DFT results

Compound & Symmetry & System & Theory & Remark & Result \\
\hline
Cu4NiCa & No. 187 & - & r2SCAN+rVV10 & - & calculated band gap 0.00 eV \\
ordered Zn0.25Cd0.75As2 & No. 164 & - & hybrid DFT (HSE06) & - & volume per atom 21.5 Å3/atom \\
Te2Se & No. 186 & H_{i} & r2SCAN+rVV10 with HSE06 band edges & further charges may be stable & (+/-) transition level above the valence band 0.78 eV; (+/-) transition level below the conduction band 0.02 eV \\
FeTlCs2O4 & No. 82 & - & r2SCAN+U shifted to the HSE06 gap & - & energy at which direct absorption first reaches 1 per micrometre 2.91 eV; calculated E_onset − Eg 0.11 eV; energy at which direct absorption first reaches 10 per micrometre 3.08 eV; α_dir(589 nm) 0.00 per μm; limiting efficiency of a 0.5-micrometre-thick solar cell based on the direct absorption spectrum 5.4 % \\
Ga2Ag2La & No. 139 & - & DFT (r2SCAN) & - & EFG tensor eigenvalue Vzz for La 5.70 ×10²¹ V/m²; ηQ(La) 0.00; abs(CQ) for La 28.4 MHz; highest nuclear quadrupole resonance frequency of lanthanum 6.08 MHz; EFG tensor eigenvalue Vzz for Ag 0.55 ×10²¹ V/m²; ηQ(Ag) 0.00 \\
Mo7CoBa24O48 & No. 2 & - & DFT (r2SCAN) & the magnetic order is undecided & magnetic moment per atom 0.04 μB per atom \\
Be3HoAs3 & No. 148 & - & hybrid DFT (HSE06) & 4f levels left out & calculated band gap 0.73 eV \\
NiPdLaGe2 & No. 129 & - & DFT (PBEsol) & - & volume per atom 17.6 Å3/atom \\